Computed values

Compound	Space group	Functional	Plasma frequency ωp [eV]	r.m.s. Fermi speed [×10⁵ m/s]	Resistivity–mean free path product (ρλ) [×10⁻¹⁶ Ω m²]	Lowest free-carrier plasma energy [eV]	Maximum Drude plasma frequency [eV]	ρ × λ (best axis) [×10⁻¹⁶ Ω m²]
Sr2Cu6Sb5	I4/mmm	r2SCAN	3.02	5.70	32.9	2.47	3.26	29.0
MgGd	P4/mmm, #123	r2SCAN	2.38	2.99	27.5	2.32	2.41	26.5
Cu2CeCs3Br9	P-3m1, #164	r²SCAN+rVV10	0.64	0.74	146	0.48	0.71	132
AuSb2 (gold diantimonide)	P-3m1, #164	r²SCAN+rVV10	8.77	11.7	8.10	8.45	8.93	7.95
Y8GeP3Te4	R-3m	r²SCAN+rVV10	3.65	6.44	24.4	2.60	4.08	19.8
RhNi6Cr2	Fmmm, #69	r2SCAN	2.95	1.93	12.5	2.70	3.10	11.8
Ba2Ta5O9	P4/mmm	r2SCAN	3.18	6.34	31.3	0.99	3.83	21.6
RhCrCa2O6	P21/c, #14	r²SCAN+U	1.42	1.48	40.8	1.28	1.53	36.6
PdNiSc2C	P4/mmm, #123	r2SCAN	3.27	3.79	19.5	3.04	3.69	13.9
Ir2Rh4W	C2/m, #12	r2SCAN	4.97	3.88	8.61	4.58	5.66	6.70
RhCo2Ta2	P4/mbm, #127	r2SCAN	3.41	2.95	13.8	2.92	4.21	9.97
Ir4CaGe6	I-42m, #121	r2SCAN	3.07	6.54	35.7	1.30	3.65	25.5
Am2PuO6	P-3m1, #164	r²SCAN+U	2.06	1.92	22.7	1.25	2.37	17.4
Ir3Ni3Nb2	Pmmm, #47	r2SCAN	3.59	4.11	18.6	3.41	3.70	17.2
Rh9Y3Si2Sb3	P-62m, #189	r2SCAN	3.61	4.61	20.3	1.73	5.75	8.61
Ga2Ru2La	I4/mmm, #139	r2SCAN	3.60	2.92	13.7	2.86	4.75	9.02
AuNbTa2	P4/mmm, #123	r2SCAN	4.97	4.58	9.59	4.89	5.12	9.40
Au5Ba	R32, #155	r2SCAN	4.09	7.39	22.0	3.75	4.70	16.6
Hf3Rh2Sn3	P-62m	r2SCAN	3.48	4.37	19.4	3.01	4.28	14.1
Ir2ScSi2	I4/mmm, #139	r2SCAN	4.48	5.51	15.5	3.91	5.44	11.1
BaPtAuAl5	Imm2	r2SCAN	4.89	8.50	18.4	4.33	5.55	14.1
Cu5Ge	Cmmm, #65	r2SCAN	7.69	9.80	8.35	7.32	8.20	7.45
Zn2Y	Imma, #74	r2SCAN	4.12	5.00	15.5	3.72	4.72	13.1
AlFe5Ti4	P4/mmm, #123	r2SCAN	3.60	5.38	20.8	2.24	4.12	16.0
Mg8Sc	I4/mmm, #139	r2SCAN	4.73	6.34	15.3	4.52	5.12	12.7
IrRuHf2	Cmcm, #63	r2SCAN	4.25	5.04	14.9	3.05	4.92	11.8
Cr2GeN	R-3m, #166	r2SCAN	2.39	2.35	22.0	1.70	2.67	18.4
ZnMgYLa	P4mm, #99	r2SCAN	2.74	2.95	22.2	2.50	3.17	17.7
CuNb2C MAX phase	-	r2SCAN	4.31	3.95	11.1	3.85	5.11	8.94
BaRu2P2	I4/mmm	r2SCAN	3.36	5.14	23.5	2.61	3.68	20.3
PdY3O	Cmcm, #63	r2SCAN	2.57	2.74	22.0	1.54	3.16	14.8
LaFeAl5	P4/mmm	r2SCAN	2.65	4.35	32.5	2.59	2.77	28.9